Computed values

Compound  Symmetry  Functional  Result
monoclinic In$_{3}$AsSe$_{3}$  Cm  Boltzmann equation in r2SCAN+rVV10  off-diagonal share of the lattice thermal conductivity at 300 K from r2SCAN Boltzmann transport 2.99 %; ratio of κ$_{L}$ in the most conductive direction to that in the least conductive at 300 K (Boltzmann transport, r²SCAN) 2.35; minimum over directions of the lattice thermal conductivity κ$_{l}$ at 300 K from r2SCAN Boltzmann transport 1.47 W/(m K); average phonon broadening relative to mode frequency at 300 K from the BTE with the r2SCAN functional 1.90 %; mean phonon thermal conductivity κ$_{ph}$ at 300 K calculated using r2SCAN with van der Waals corrections 2.32 W/(m K)
kesterite Cu$_{2}$BeSnSe$_{4}$  -  Boltzmann equation in r2SCAN  off-diagonal share of the lattice thermal conductivity at 300 K from r2SCAN Boltzmann transport 1.65 %; ratio of κ$_{L}$ in the most conductive direction to that in the least conductive at 300 K (Boltzmann transport, r²SCAN) 1.03; minimum over directions of the lattice thermal conductivity κ$_{l}$ at 300 K from r2SCAN Boltzmann transport 6.25 W/(m K); average phonon broadening relative to mode frequency at 300 K from the BTE with the r2SCAN functional 1.87 %; mean κ$_{lat}$ at T = 300 K obtained by solving the phonon Boltzmann equation with r2SCAN force constants 6.31 W/(m K)